Calculated properties

At the PBEsol+DMFT level, hexagonal MoP₂Ti in P6₃/mmc shows a linear specific heat coefficient γ of 5.180 mJ/(mol K²). At the PBEsol+DMFT level, A15 V3Sn in Pm-3n shows a linear specific heat coefficient γ of 20.728 mJ/(mol K²).